DFT results

1. AlTlTeO6 [P321, No. 150]: r2SCAN meta-GGA unit cell volume 309.7 Å³, number of formula units Z 3
2. Hf6AlAs2 [P-62m]: r2SCAN meta-GGA unit cell volume (Z = 1) 175.1 Å³
3. Ga2VF4 [I4/mmm, No. 139]: DFT (PBEsol) (remark: doubtful) cell volume V 237.3 Å³, number of formula units Z 2
4. W3MoS2Se6 [P3m1]: PBE+D3(BJ) unit-cell volume (12 atoms) 229.6 Å³, volume per atom 19.13 Å³
5. EuPF6Cl [P6_3/mmc, No. 194]: r²SCAN+rVV10 volume of the unit cell (18 atoms) 264.1 Å³
6. Cd7S5Se2 [R3m, No. 160]: DFT (PBEsol) cell volume V (hexagonal axes) 1077 Å³, number of atoms in the cell 42
7. SrCl2·6H2O [P321, No. 150]: r²SCAN+rVV10 unit cell volume (21 atoms) 215.9 Å³, volume per atom 10.28 Å³
8. Mg2SiO4 [I4/mmm, No. 139]: r2SCAN meta-GGA unit cell volume (Z = 2) 127.3 Å³
9. Lu4Sr3O9 [R32, No. 155]: r2SCAN meta-GGA volume of the unit cell (hexagonal axes) 734.9 Å³, number of formula units Z 3
10. TaMoSi2 [Pmm2]: MS1 cell volume V (Z = 1) 60.27 Å³
11. SnMgAsP [I2_12_12_1, No. 24]: r2SCAN meta-GGA unit cell volume (Z = 4) 420.5 Å³, volume per atom 26.28 Å³
12. Au2K2P2Se6 [C2/m, No. 12]: r²SCAN+rVV10 conventional cell volume (Z = 2) 639.1 Å³, volume per atom 26.63 Å³
13. ThFe2Co3 [Cmmm]: r2SCAN meta-GGA unit cell volume 177.1 Å³, number of atoms in the cell 12
14. antiperovskite Mn4N [Pm-3m]: mBEEF unit-cell volume 62.48 Å³, number of atoms in the cell 5, volume per atom 12.50 Å³
15. ZnCoNb2 [P4/mmm, No. 123]: DFT (PBEsol) cell volume V (Z = 1) 58.28 Å³
16. HfTi3O [Pm-3m, No. 221]: DFT-LDA unit-cell volume (5 atoms) 70.78 Å³
17. Al [P6/mmm, No. 191]: EAM (force field) unit-cell volume 53.59 Å³, number of atoms in the cell 3
18. BiCaS2Cl [C2/m, No. 12]: r2SCAN meta-GGA cell volume (20 atoms) 535.1 Å³
19. Au3Na2CsBr6 [C2/m, No. 12]: r²SCAN+SOC cell volume V (24 atoms) 926.7 Å³
20. Au2Th2BaSi4 [P-6m2, No. 187]: DFT (PBE) unit cell volume 210.3 Å³, number of atoms in the cell 9
21. Sn3Sr2BaO9 [P-3m1, No. 164]: DFT (PBEsol) cell volume V (Z = 1) 213.0 Å³
22. Mn2Ti Laves phase: DFT (PBE) conventional cell volume 151.9 Å³, number of formula units Z 4
23. Pd3AgS4 [P4_2/m, No. 84]: r2SCAN meta-GGA cell volume V (Z = 2) 293.1 Å³
24. Bi2Sb3P3 [P-1, No. 2]: r²SCAN+rVV10 unit-cell volume 1826 Å³, number of formula units Z 8